At the PBE+D3 level, La2Cu2In [P4/mbm, #127] shows a conventional cell volume of 237.4 Å³ and a number of atoms in the cell of 10.
At the mBEEF level, Ti2Nb2Ru [I4/mmm] shows a conventional cell volume of 159.7 Å³ and a number of atoms in the cell of 10.
According to rVV10, Hf2Te2Se5S3 [P1, #1] has a conventional cell volume of 314.9 Å³, a number of formula units Z of 1 and a volume per atom of 26.24 Å³.
At the HSE06 level, Ga2AlN3 [F222, #22] shows a conventional cell volume of 264.8 Å³ and a number of atoms in the cell of 24.